Computed values

Calculations on orthorhombic Cu$_3$TaTe$_2$Se$_2$ (001) (No. 35) with r2SCAN+D4 yield a surface energy γ of 0.55 J/m2. With r2SCAN+D4, we obtain for orthorhombic AlB$_2$P$_3$ (110) (No. 36) (5.2 Å thick layer) (remark: doubtful: it includes the strain energy of another functional's geometry) a surface energy γ of 1.43 J/m2. With PET-OMAD-S (machine-learned potential), we obtain for tetragonal NbGa$_3$ (100) (No. 139) (3.8 Å thick layer) a surface energy γ of 1.66 J/m2. Calculations on the (111) surface of Ag (Fm-3m) (9.4 Å film) with PBE (remark: doubtful: it includes the strain energy of another functional's geometry) yield a surface energy γ of 0.69 J/m2. In the lab, Ag (Fm-3m) shows a mean surface energy of 1.14 J/m² (crystal-vapor). With PBEsol, we obtain for rhombohedral NaMoO$_2$ (11$\bar{2}$0) (No. 166) (8.5 Å thick layer) a surface energy γ of 1.24 J/m2. With PBEsol, we obtain for the (010) surface of TaWGe2Si2 (Amm2) (4.6 Å film) a surface energy γ of 2.02 J/m2. With r2SCAN, we obtain for the (110) surface of Nb (Im-3m) a surface energy γ of 2.21 J/m2. In the lab, Nb (Im-3m) shows a mean surface energy of 2.1 J/m² (high temperature, printed temperature unit doubtful). Calculations on orthorhombic ThN$_2$H$_2$ (201) (No. 62) with r2SCAN+rVV10 yield a surface energy γ of 0.74 J/m2.